| compound | space group | case | method | volume [A^3/atom] |
|---|---|---|---|---|
| Sc$_4$Zn$_2$SeS | C2/m | (2,2) superlattice | DFT (PBEsol) | 19 |